r2SCAN+rVV10 predicts that a cubic Na2Te(110)/cubic Ca3BiN(110) stack has a W_sep of 0.609 J/m2, a shortest distance across the interface of 3.09 Å and an interfacial dipole shift of 0.875 eV.
r2SCAN predicts that Al5Bi3O12 (Ia-3d) has a B/G ratio of 1.98, a vl of 6.51 km/s, a transverse wave speed cT of 3.57 km/s, an average sound velocity of 3.98 km/s, a Debye characteristic temperature of 525 K and an amorphous limit of the lattice thermal conductivity of 1.5 W/(m·K).
r2SCAN+rVV10 predicts that C22H24CuN14O6 (P-1) has a conduction-band effective mass along the [101] axis of 27 m0.
r2SCAN gives YbLi2GeOS3 (Cm) a distance to the convex hull of 104 meV per atom, a cohesive energy of 4.19 eV per atom, a crystallographic density Dx of 4.39 g cm⁻³ and a formation energy per atom including spin-orbit coupling of -1.579 eV per atom.
HSE12+SOC gives AlB2-type ZrB2 (P6/mmm) (strained +4.5% in shear between [11-20] and [1-100]) a theoretical E_gap of 0.0 eV.
r2SCAN+rVV10 gives Sn2In2Se5 (C2/m) a dNN(In–Se) of 2.53 Å and a dNN(Sn–Se) of 2.81 Å.
HSE06 + spin-orbit coupling predicts that electrons in LaCuW2O8 (P-1) has a maximum PF/τ at room temperature of 9.6 ×10¹⁰ W/(m K² s), a maximum PF/τ at 600 K of 19 ×10¹⁰ W/(m K² s) and a maximum PF/τ at 900 K of 23 ×10¹⁰ W/(m K² s).
r2SCAN+rVV10 shifted to the HSE06 gap gives ordered Na1.5Li0.5NpSe3 (C2/m) a RI (λ = 589 nm, ⊥ ab plane) of 2.45, a principal refractive index at 589 nm (22° from b) of 2.71 and a n (λ = 589 nm, E at 22° to a) of 2.76.
r2SCAN predicts that CaGdO2 (R-3m) has an EFG tensor eigenvalue Vzz for Ca of -0.19 ×10²¹ V/m², a ηQ(Ca) of 0.12, a magnitude of e²qQ/h at the Ca site of 0.184 MHz, a highest ν_NQR(Ca) of 0.039 MHz, an EFG tensor eigenvalue Vzz for Gd of -3.45 ×10²¹ V/m² and a ηQ(Gd) of 0.30.
an optimally tuned hybrid (PBE-based) gives Cu2ZnIn2S5 (Cm) a tuned SR EXX fraction of 27.2 % and a ⟨r²⟩ − ⟨r⟩² of the Wannier function used for tuning of 0.61 Å².
PET-OMat-S (machine-learned potential) gives ordered Hg0.25Zn0.75S0.75Te0.25 (R3m) a polycrystalline shear modulus in the Voigt-Reuss-Hill approximation of 20.68 GPa, an isotropic Young's modulus in the Voigt–Reuss–Hill (VRH) scheme of 55.01 GPa, a C11 of 80.21 GPa, a C12 of 35.26 GPa, a C13 of 37.58 GPa and a C33 of 111.1 GPa.
r2SCAN predicts that a neutral barium interstitial in ScBaP2O8 (P-3m1) (36 atoms per supercell) has a DOS within ~0.4 eV of EF of 0.505 states/eV per atom.
rVV10 predicts that Zr2VS3Se3 (P3m1) has a heat of formation of -1.2 eV per atom.
r2SCAN gives In5Rh (I4/mcm) a reflectance trough wavelength of 420 nm and a reflectance R(λ_dip) of 60 %.
r2SCAN+rVV10 predicts that CdKSb (Pnma) has a theoretical spin-orbit-corrected direct band-gap energy of 0.32 eV.
r2SCAN with HSE06 band edges gives a magnesium-for-terbium substitution in Ti2Tb2O5S2 (I4/mmm) (growth conditions giving the lowest defect formation energy) (remark: further charges may be stable) a defect formation energy at the valence band maximum (q = 0) of 2.04 eV and a defect formation energy at the valence band maximum (q = -1) of 2.24 eV.